1. Co3Ru5 (Im-3m): PET-OMat-S (machine-learned potential) unit cell volume 209.5 Å³, number of atoms in the cell 16
2. GePt2Zn2 (P-3m1): r2SCAN meta-GGA conventional cell volume (Z = 1) 81.31 Å³
3. CaO6Sn2Sr (Fm-3m): SevenNet-l3i5 (machine-learned potential) unit cell volume 546.8 Å³, number of formula units Z 4, volume per atom 13.67 Å³
4. O3RaTi (Pm-3m): r2SCAN meta-GGA unit cell volume 66.45 Å³, number of atoms in the cell 5, volume per atom 13.29 Å³
5. CuPtTi4 (Cmmm): DFT (PBEsol) (remark: doubtful: it relaxed to a cell whose proportions differ from the given one's by over 8%) conventional cell volume 182.5 Å³, number of atoms in the cell 12
6. Sr-122 (I4/mmm): vdW-DF3-opt2 volume of the conventional unit cell 182.4 Å³, number of formula units Z 2
7. silicon (P4_32_12): AM05 unit cell volume (12 atoms) 212.2 Å³
8. NiPd (R-3m): DFT-LDA unit-cell volume (hexagonal axes) 74.20 Å³, number of formula units Z 3
9. LuSe2 (C2/m): r2SCAN meta-GGA volume of the unit cell (Z = 4) 324.1 Å³
10. In2Se3Zr (P2_1/m): r2SCAN+rVV10 volume of the unit cell 326.3 Å³, number of formula units Z 2, volume per atom 27.19 Å³
11. Si4Ta5TiZr2 (Cmm2): r2SCAN meta-GGA cell volume V 400.2 Å³, number of atoms in the cell 24, volume per atom 16.68 Å³
12. promethium oxide (P-3m1): r2SCAN meta-GGA unit-cell volume 74.94 Å³, number of atoms in the cell 5
13. scandium aluminate (P2_1/m): r2SCAN meta-GGA conventional cell volume (10 atoms) 118.4 Å³
14. O4Sr5 (I4/m): SevenNet-0 (machine-learned potential) unit cell volume 366.8 Å³, number of atoms in the cell 18, volume per atom 20.38 Å³
15. RbCu5V3O13 (P-1): r2SCAN+U unit cell volume (44 atoms) 536.8 Å³
16. ordered Ta0.5Nb0.5I4 (P422): PET-OMat-S (machine-learned potential) (remark: doubtful: it relaxed to a cell whose proportions differ from the given one's by over 8%) cell volume V 543.2 Å³, number of atoms in the cell 10
17. Sb4Te (P2_1/m): rev-vdW-DF2 volume of the conventional unit cell 312.5 Å³, number of atoms in the cell 10
18. niobium monosulfide (Pnma): r2SCAN meta-GGA unit cell volume (Z = 4) 128.3 Å³
19. GaIn2P2Sb (P3m1): PET-OMat-S (machine-learned potential) unit cell volume 165.6 Å³, number of formula units Z 1
20. CaCo2PSi (Fmm2): r2SCAN meta-GGA unit cell volume 283.2 Å³, number of atoms in the cell 20, volume per atom 14.16 Å³
21. AlGa3PSb3 (Pm): DFT (PBEsol) volume of the unit cell 211.8 Å³, number of formula units Z 1, volume per atom 26.47 Å³
22. Cu3Mg2Ni (R-3m): r2SCAN meta-GGA unit cell volume (hexagonal axes) 246.7 Å³, number of formula units Z 3
23. AgAsS2 (P2_1/c): DFT (PBE) unit-cell volume 378.7 Å³, number of atoms in the cell 16, volume per atom 23.67 Å³
24. MgPt2Ta (P4/mmm): DFT (PBEsol) volume of the conventional unit cell 62.64 Å³, number of atoms in the cell 4
25. C10H10F6IN2P (C2/m): SevenNet-0+D3(BJ) (machine-learned potential) volume of the unit cell (60 atoms) 719.8 Å³, volume per atom 12.00 Å³
26. Sc3Os3Ge2Si (P-62m): DFT (PBEsol) volume of the conventional unit cell (Z = 1) 138.6 Å³, volume per atom 15.40 Å³
27. Zr3TiO8 (C222): SevenNet-l3i5 (machine-learned potential) unit cell volume (24 atoms) 337.8 Å³, volume per atom 14.07 Å³
28. Bi2Te3 (C2/m): DFT-LDA cell volume V (Z = 2) 331.6 Å³
29. Ge2N2S (Cmc2_1): r2SCAN meta-GGA unit cell volume 316.8 Å³, number of atoms in the cell 20, volume per atom 15.84 Å³
30. pyrite-type NiS2 (Pa-3): DFT (PBEsol) volume of the conventional unit cell 168.2 Å³, number of atoms in the cell 12
31. FrNa2S4Sb (I-42m): r2SCAN meta-GGA unit cell volume 493.7 Å³, number of atoms in the cell 16
32. C8H7CuF3N4O4S (Cc): r2SCAN+rVV10 conventional cell volume (112 atoms) 1151 Å³